## GeB3 (Imma), electrons
HSE06 + SOC results
S at carrier concentration 1e+18 cm⁻³ and T = 900 K: -660 μV/K
S at carrier concentration 1e+19 cm⁻³ and T = 900 K: -462 μV/K
S at carrier concentration 1e+20 cm⁻³ and T = 900 K: -266 μV/K
S at carrier concentration 1e+21 cm⁻³ and T = 900 K: -83 μV/K